Computed values

Within LAK, SnSi3O8 in Immm is found to have a unit cell volume (24 atoms) of 215.3 Å³.

Within RPBE, monoclinic ordered Sn0.125Ge0.125Si0.75O2 in No. 5 is found to have a unit cell volume (48 atoms) of 731.1 Å³.

In2Ga2AlSb5 in R3m was studied in r2SCAN+D3(BJ)+SOC, where its unit cell volume (hexagonal axes) equals 929.9 Å³ and its number of formula units Z equals 3.

triclinic CdPb2Sn3Te5Se in No. 1 was studied in PBEsol, where its unit cell volume equals 361.9 Å³, its number of formula units Z equals 1 and its volume per atom equals 30.16 Å³.

Within r2SCAN+U, monoclinic LaCoO3 in No. 15 is found to have a unit cell volume of 237.4 Å³ and a number of formula units Z of 4.

Within HISS, orthorhombic FePtNi2 in No. 22 is found to have a unit cell volume (Z = 4) of 212.6 Å³.

hexagonal SnTe2 in No. 186 was studied in r2SCAN+D3(BJ), where its unit cell volume equals 190.2 Å³, its number of atoms in the cell equals 6 and its volume per atom equals 31.70 Å³.

Within PBE, B2 FeRh in Pm-3m is found to have a unit cell volume of 26.76 Å³ and a number of formula units Z of 1.

cubic HfFeRuSi in No. 216 was studied in r²SCAN, where its unit cell volume equals 218.1 Å³ and its number of atoms in the cell equals 16.

B6N5As in Cm was studied in r²SCAN, where its unit cell volume equals 170.0 Å³, its number of atoms in the cell equals 24 and its volume per atom equals 7.084 Å³.

Within HSE06, Hf2VTa2C5 in Cm is found to have a unit cell volume of 222.0 Å³, a number of atoms in the cell of 20 and a volume per atom of 11.10 Å³.

Within MACE-MPA-0 (machine-learned potential), tetragonal ZrRh2Li in No. 123 is found to have a unit cell volume (Z = 1) of 61.49 Å³.

monoclinic Pt7Sn3 in No. 12 was studied in PET-OMat-S (machine-learned potential), where its unit cell volume equals 346.8 Å³ and its number of atoms in the cell equals 20.

tetragonal AlW7 in No. 123 was studied in PET-OMat-S (machine-learned potential), where its unit cell volume equals 128.1 Å³ and its number of formula units Z equals 1.

orthorhombic Hf2SnTiO8 in No. 35 was studied in SevenNet-0 (machine-learned potential), where its unit cell volume (24 atoms) equals 292.4 Å³ and its volume per atom equals 12.19 Å³.

hexagonal Ca2CuZn2P3 in No. 194 was studied in r²SCAN, where its unit cell volume (16 atoms) equals 299.5 Å³.

Within r²SCAN, orthorhombic SrLa2Ru in No. 62 is found to have a unit cell volume of 562.2 Å³ and a number of atoms in the cell of 16.

Within PBEsol, cubic TiCu3 in No. 225 is found to have a unit cell volume (16 atoms) of 198.0 Å³ and a volume per atom of 12.38 Å³.

tetragonal Mg2B24C in No. 118 was studied in r²SCAN, where its unit cell volume (54 atoms) equals 406.6 Å³.

rhombohedral ScHf2Ru9 in No. 166 was studied in MACE-MPA-0 (machine-learned potential), where its unit cell volume (hexagonal axes) equals 585.3 Å³ and its number of formula units Z equals 3.

hexagonal YPdP in No. 194 was studied in HSE06, where its unit cell volume equals 111.8 Å³ and its number of formula units Z equals 2.

orthorhombic K2SnO2 in No. 71 was studied in PBEsol, where its unit cell volume equals 201.9 Å³ and its number of atoms in the cell equals 10.

Within r2SCAN+D3(BJ), rhombohedral ordered MgSn0.5Si0.5O3 in No. 146 is found to have a unit cell volume (hexagonal axes, 30 atoms) of 295.1 Å³.

cubic DyHfHg2 in No. 225 was studied in r²SCAN, where its unit cell volume (16 atoms) equals 365.3 Å³ and its volume per atom equals 22.83 Å³.

rhombohedral Li6TeO6 in No. 148 was studied in PBE, where its unit cell volume (hexagonal axes, 39 atoms) equals 397.4 Å³ and its volume per atom equals 10.19 Å³.

Within rigid-ion Morse (force field), monoclinic SrCa3Ge2O8 in No. 6 is found to have a unit cell volume of 173.7 Å³ and a number of formula units Z of 1.

Within r2SCAN+D3(BJ), HfPtSe3Te in C2/m is found to have a unit cell volume of 597.3 Å³, a number of formula units Z of 4 and a volume per atom of 24.89 Å³.

Within r²SCAN, monoclinic Ac2AuP2O in No. 12 is found to have a unit cell volume of 553.9 Å³ and a number of atoms in the cell of 24.

Within r2SCAN+rVV10, cubic SrBi3 in No. 221 is found to have a unit cell volume of 126.4 Å³, a number of atoms in the cell of 4 and a volume per atom of 31.61 Å³.

VNb in Cmmm was studied in PET-OMAD-S (machine-learned potential), where its unit cell volume equals 61.29 Å³ and its number of atoms in the cell equals 4.

Within r²SCAN, monoclinic Na3Co2AlO6 in No. 12 is found to have a unit cell volume (Z = 2) of 223.4 Å³.

alpha-Sr was studied in revPBE, where its unit cell volume equals 230.1 Å³, its number of atoms in the cell equals 4 and its volume per atom equals 57.53 Å³.